Crystal  Symmetry  System  Functional  Remark  Result
Ti₂AlN₃  Cmcm  -  DFT-r2SCAN  -  density ρ 4.74 g/cm³; energy relative to competing phases 166 meV atom⁻¹; cohesive energy 6.23 eV per atom; N(EF) 0.23 per eV per atom
IrLaSbO₆  P312  -  DFT (LDA)  -  magnetic moment per atom 0.09 μB per atom
D019 WIr3  P63/mmc  -  WC  doubtful  near-Fermi-level density of states (DOS, window half-width ≈ 0.2 eV) 0.611 states/eV per atom
LiGdP4O12  C2/c  at 300 K  DFT-r2SCAN  -  cubic anharmonic force as a percentage of the harmonic force at classical thermal displacements 13; percent of heat-carrying phonon scattering due to four-phonon processes 14; tunnelling contribution as a percentage of thermal conductivity 12
lanthanum zinc titanate (101̄) surface  P2₁/c  O termination above O and O, from the bulk band edges  DFT-r2SCAN  -  surface electron affinity 2.49 eV
Na₂GeOS₂  Cmc2₁  -  DFT-r2SCAN  -  n-type DOS effective mass 0.43 m_0; 300 K effective density of conduction-band states NC 7e+18 cm⁻³; spacing of the two lowest CBs 1.72 eV; mh* 1.9 m_0; mdh* 1.9 m_0; Nv at 300 K 6.8e+19 cm⁻³
SnK₂MgS₄  P4̄2m  -  DFT-HSE06  -  calculated band gap 2.47 eV
RuPdGaAl  F-43m  -  PBEsol+DMFT  -  calculated band gap 0.00 eV